Calculated properties

1. a-Ge₀.₃₆Se₀.₃₆Te₀.₂₈: r²SCAN+rVV10 (remark: a learned potential made the glass; this method failed its lab check; its conductivities tend to be low) Allen-Feldman thermal conductivity at room temperature 0.142 W/mK, coefficient of thermal diffusivity at room temperature 0.111 mm²/s
2. amorphous Ta63Si24Ti13 oxide: r²SCAN+rVV10 (remark: a learned potential made the glass; this method failed its lab check; its conductivities tend to be low) Allen-Feldman thermal conductivity at room temperature 0.650 W/mK, coefficient of thermal diffusivity at room temperature 0.312 mm²/s
3. amorphous In41Sn36Ga23 oxide: r²SCAN+rVV10 (remark: a learned potential made the glass; this method failed its lab check; its conductivities tend to be low) Allen-Feldman thermal conductivity at room temperature 0.783 W/mK, coefficient of thermal diffusivity at room temperature 0.315 mm²/s
4. a-Ge₀.₄₉Te₀.₃₂Sb₀.₁₉: r²SCAN+rVV10 (remark: a learned potential made the glass; this method failed its lab check; its conductivities tend to be low) Allen-Feldman thermal conductivity at room temperature 0.181 W/mK, coefficient of thermal diffusivity at room temperature 0.134 mm²/s
5. a-Hf₀.₆₉Sr₀.₃₁O₁.₆₉: r²SCAN+rVV10 (remark: a learned potential made the glass; this method failed its lab check; its conductivities tend to be low) Allen-Feldman thermal conductivity at room temperature 0.692 W/mK, coefficient of thermal diffusivity at room temperature 0.304 mm²/s
6. a-Ta₀.₅₇Hf₀.₂₉Al₀.₁₄O₂.₂₁: r²SCAN+rVV10 (remark: a learned potential made the glass; this method failed its lab check; its conductivities tend to be low) Allen-Feldman thermal conductivity at room temperature 0.708 W/mK, coefficient of thermal diffusivity at room temperature 0.306 mm²/s
7. amorphous boron-carbon-nitrogen-hydrogen (44 at.% B, 7 at.% C, 41 at.% N and 8 at.% H, density 2.928 g/cm³): r²SCAN+rVV10 (remark: a learned potential made the glass; the glass is under strong stress; this method failed its lab check; its conductivities tend to be low) Allen-Feldman thermal conductivity at room temperature 1.95 W/mK, coefficient of thermal diffusivity at room temperature 0.827 mm²/s
8. a-Se-Ge-Te (30 at.% Ge and 20 at.% Te, balance Se): r²SCAN+rVV10 (remark: a learned potential made the glass; this method failed its lab check; its conductivities tend to be low) Allen-Feldman thermal conductivity at room temperature 0.140 W/mK, coefficient of thermal diffusivity at room temperature 0.113 mm²/s
9. a-In₀.₅₉Hf₀.₂₄Si₀.₁₇O₁.₇: r²SCAN+rVV10 (remark: a learned potential made the glass; this method failed its lab check; its conductivities tend to be low) Allen-Feldman thermal conductivity at room temperature 0.687 W/mK, coefficient of thermal diffusivity at room temperature 0.291 mm²/s
10. a-In₀.₃₅Zn₀.₂₆W₀.₂Sn₀.₁₉O₁.₇₇: r²SCAN+rVV10 (remark: a learned potential made the glass; this method failed its lab check; its conductivities tend to be low) Allen-Feldman thermal conductivity at room temperature 0.696 W/mK, coefficient of thermal diffusivity at room temperature 0.282 mm²/s
11. a-Ta₀.₈₄Ba₀.₁₆O₂.₂₆: r²SCAN+rVV10 (remark: a learned potential made the glass; this method failed its lab check; its conductivities tend to be low) Allen-Feldman thermal conductivity at room temperature 0.583 W/mK, coefficient of thermal diffusivity at room temperature 0.282 mm²/s
12. a-Al₀.₅₃Zr₀.₄₇O₁.₇₃: r²SCAN+rVV10 (remark: a learned potential made the glass; this method failed its lab check; its conductivities tend to be low) Allen-Feldman thermal conductivity at room temperature 1.17 W/mK, coefficient of thermal diffusivity at room temperature 0.455 mm²/s
13. a-Hf₀.₃₅La₀.₂₅Y₀.₂₅Ti₀.₁₅O₁.₇₅: r²SCAN+rVV10 (remark: a learned potential made the glass; this method failed its lab check; its conductivities tend to be low) Allen-Feldman thermal conductivity at room temperature 0.813 W/mK, coefficient of thermal diffusivity at room temperature 0.341 mm²/s
14. a-Si₀.₇₁La₀.₁₉Sr₀.₁O₁.₈₁: r²SCAN+rVV10 (remark: a learned potential made the glass; this method failed its lab check; its conductivities tend to be low) Allen-Feldman thermal conductivity at room temperature 0.681 W/mK, coefficient of thermal diffusivity at room temperature 0.366 mm²/s
15. a-Al₀.₈Si₀.₁₄Zr₀.₀₆O₁.₆: r²SCAN+rVV10 (remark: a learned potential made the glass; this method failed its lab check; its conductivities tend to be low) Allen-Feldman thermal conductivity at room temperature 1.33 W/mK, coefficient of thermal diffusivity at room temperature 0.556 mm²/s
16. a-Sn₀.₄₄Zn₀.₃Si₀.₁₄In₀.₁₂O₁.₆₄: r²SCAN+rVV10 (remark: a learned potential made the glass; this method failed its lab check; its conductivities tend to be low) Allen-Feldman thermal conductivity at room temperature 0.735 W/mK, coefficient of thermal diffusivity at room temperature 0.301 mm²/s
17. a-Zn₀.₃₉In₀.₃₁Zr₀.₃O₁.₄₅: r²SCAN+rVV10 (remark: a learned potential made the glass; this method failed its lab check; its conductivities tend to be low) Allen-Feldman thermal conductivity at room temperature 0.869 W/mK, coefficient of thermal diffusivity at room temperature 0.339 mm²/s
18. a-Al₀.₈₂Ti₀.₁₃Ta₀.₀₅O₁.₆₂: r²SCAN+rVV10 (remark: a learned potential made the glass; this method failed its lab check; its conductivities tend to be low) Allen-Feldman thermal conductivity at room temperature 1.36 W/mK, coefficient of thermal diffusivity at room temperature 0.540 mm²/s
19. amorphous Hf59Zr35Ba6 oxide: r²SCAN+rVV10 (remark: a learned potential made the glass; this method failed its lab check; its conductivities tend to be low) Allen-Feldman thermal conductivity at room temperature 0.826 W/mK, coefficient of thermal diffusivity at room temperature 0.335 mm²/s
20. amorphous Si63Y25Al12 oxide: r²SCAN+rVV10 (remark: a learned potential made the glass; this method failed its lab check; its conductivities tend to be low) Allen-Feldman thermal conductivity at room temperature 0.775 W/mK, coefficient of thermal diffusivity at room temperature 0.402 mm²/s
21. a-Hf₀.₅₃Sc₀.₄₇O₁.₇₇: r²SCAN+rVV10 (remark: a learned potential made the glass; this method failed its lab check; its conductivities tend to be low) Allen-Feldman thermal conductivity at room temperature 0.890 W/mK, coefficient of thermal diffusivity at room temperature 0.348 mm²/s
22. amorphous Sn37In31Si23Hf9 oxide: r²SCAN+rVV10 (remark: a learned potential made the glass; this method failed its lab check; its conductivities tend to be low) Allen-Feldman thermal conductivity at room temperature 0.687 W/mK, coefficient of thermal diffusivity at room temperature 0.293 mm²/s
23. amorphous Ge37Sb19Se44: r²SCAN+rVV10 (remark: a learned potential made the glass; this method failed its lab check; its conductivities tend to be low) Allen-Feldman thermal conductivity at room temperature 0.175 W/mK, coefficient of thermal diffusivity at room temperature 0.124 mm²/s
24. a-Se₀.₄₆Sb₀.₃Te₀.₂₄: r²SCAN+rVV10 (remark: a learned potential made the glass; this method failed its lab check; its conductivities tend to be low) Allen-Feldman thermal conductivity at room temperature 0.163 W/mK, coefficient of thermal diffusivity at room temperature 0.130 mm²/s
25. amorphous In56Al24Zn20 oxide: r²SCAN+rVV10 (remark: a learned potential made the glass; this method failed its lab check; its conductivities tend to be low) Allen-Feldman thermal conductivity at room temperature 0.773 W/mK, coefficient of thermal diffusivity at room temperature 0.305 mm²/s
26. a-As₀.₃₆S₀.₃₃Se₀.₃₁: r²SCAN+rVV10 (remark: a learned potential made the glass; this method failed its lab check; its conductivities tend to be low) Allen-Feldman thermal conductivity at room temperature 0.155 W/mK, coefficient of thermal diffusivity at room temperature 0.112 mm²/s
27. a-Se₀.₇₄Ge₀.₁₇Te₀.₀₉: r²SCAN+rVV10 (remark: a learned potential made the glass; this method failed its lab check; its conductivities tend to be low) Allen-Feldman thermal conductivity at room temperature 0.128 W/mK, coefficient of thermal diffusivity at room temperature 0.102 mm²/s
28. amorphous silicon magnesium oxynitride (Mg/(Si+Mg) = 0.17, N/(N+O) = 0.67): r²SCAN+rVV10 (remark: a learned potential made the glass; this method failed its lab check; its conductivities tend to be low) Allen-Feldman thermal conductivity at room temperature 1.23 W/mK, coefficient of thermal diffusivity at room temperature 0.589 mm²/s
29. amorphous hafnium silicon oxynitride (Si/(Hf+Si) = 0.22, N/(N+O) = 0.5): r²SCAN+rVV10 (remark: a learned potential made the glass; this method failed its lab check; its conductivities tend to be low) Allen-Feldman thermal conductivity at room temperature 0.713 W/mK, coefficient of thermal diffusivity at room temperature 0.305 mm²/s
30. a-Si₀.₄₆Ge₀.₂₉Al₀.₁₃B₀.₁₂O₁.₈₈: r²SCAN+rVV10 (remark: a learned potential made the glass; this method failed its lab check; its conductivities tend to be low) Allen-Feldman thermal conductivity at room temperature 0.721 W/mK, coefficient of thermal diffusivity at room temperature 0.403 mm²/s
31. amorphous silicon strontium oxynitride (Sr/(Si+Sr) = 0.17, N/(N+O) = 0.67): r²SCAN+rVV10 (remark: a learned potential made the glass; this method failed its lab check; its conductivities tend to be low) Allen-Feldman thermal conductivity at room temperature 0.906 W/mK, coefficient of thermal diffusivity at room temperature 0.474 mm²/s
32. a-Ta₀.₅₂Y₀.₃₇Si₀.₁₁O₂.₀₈: r²SCAN+rVV10 (remark: a learned potential made the glass; this method failed its lab check; its conductivities tend to be low) Allen-Feldman thermal conductivity at room temperature 0.734 W/mK, coefficient of thermal diffusivity at room temperature 0.323 mm²/s